ordered Mg<sub>0.5</sub>Zn<sub>0.5</sub>Pt in I4/mmm, #139 | r2SCAN meta-GGA | mean Bader basin volume (Mg): 4.9 Å³ | mean Bader basin volume (Pt): 21.4 Å³ | mean Bader basin volume (Zn): 11.2 Å³
Gd4OsBr4 in C2/c | r²SCAN+rVV10 | mean Bader basin volume (Gd): 19.8 Å³ | mean Bader basin volume (Os): 33.3 Å³ | mean Bader basin volume (Br): 35.0 Å³
MgAu2Sn in Cmcm | r2SCAN meta-GGA | mean Bader basin volume (Mg): 5.8 Å³ | mean Bader basin volume (Au): 26.0 Å³ | mean Bader basin volume (Sn): 21.1 Å³
LaNi2Ag3 in P6/mmm | r2SCAN meta-GGA | mean Bader basin volume (La): 22.5 Å³ | mean Bader basin volume (Ni): 14.8 Å³ | mean Bader basin volume (Ag): 18.8 Å³
Zr<sub>2</sub>Co<sub>2</sub>Ge in C2/c, #15 | r2SCAN meta-GGA | mean Bader basin volume (Zr): 14.4 Å³ | mean Bader basin volume (Co): 15.7 Å³ | mean Bader basin volume (Ge): 18.6 Å³
CsAcVS<sub>4</sub> in P2<sub>1</sub>/m, #11 | r²SCAN+rVV10 | mean Bader basin volume (Cs): 38.6 Å³ | mean Bader basin volume (Ac): 24.6 Å³ | mean Bader basin volume (V): 10.1 Å³ | mean Bader basin volume (S): 33.5 Å³
LuAc2SbO7 in Imma | r2SCAN meta-GGA | mean Bader basin volume (Lu): 12.2 Å³ | mean Bader basin volume (Ac): 21.2 Å³ | mean Bader basin volume (Sb): 9.4 Å³ | mean Bader basin volume (O): 14.8 Å³
V<sub>2</sub>RhAu in P4/mmm, #123 | r2SCAN meta-GGA | mean Bader basin volume (V): 10.5 Å³ | mean Bader basin volume (Rh): 17.3 Å³ | mean Bader basin volume (Au): 19.5 Å³
rhombohedral perovskite lanthanum chromite | r²SCAN+U | mean Bader basin volume (La): 17.2 Å³ | mean Bader basin volume (Cr): 7.3 Å³ | mean Bader basin volume (O): 11.4 Å³
tetragonal double perovskite Sr<sub>2</sub>ZnWO<sub>6</sub> | r2SCAN meta-GGA | mean Bader basin volume (Sr): 15.8 Å³ | mean Bader basin volume (Zn): 8.4 Å³ | mean Bader basin volume (W): 8.4 Å³ | mean Bader basin volume (O): 12.7 Å³
NdCrB4 in Pbam | r2SCAN meta-GGA | mean Bader basin volume (Nd): 15.9 Å³ | mean Bader basin volume (Cr): 9.8 Å³ | mean Bader basin volume (B): 9.4 Å³
Nb<sub>2</sub>V<sub>3</sub>Ge in R-3m, #166 | r2SCAN meta-GGA | mean Bader basin volume (Nb): 16.9 Å³ | mean Bader basin volume (V): 12.7 Å³ | mean Bader basin volume (Ge): 18.1 Å³